Calculated properties

Cd(0001) on HfSiO4(100) (zircon structure) | r2SCAN+rVV10 (remark: this method failed a lab check: a work of adhesion's change between two substrates) | work of separation 0.48 J/m² | work of adhesion (at most twice the metal's surface energy) 0.48 J/m² | contact angle 87 degrees